Calculated properties

δ-NbN (100) deposited on sulvanite-type Cu₃VSe₄ (110)
functional: r²SCAN+rVV10
shortest distance across: 1.92 Å
interface dipole: -0.827 eV

skutterudite CoSb₃ (110) deposited on tetragonal InGaSb₂ (100) [zincblende (110)]
functional: r²SCAN+rVV10
shortest distance across: 2.35 Å
interface dipole: -0.231 eV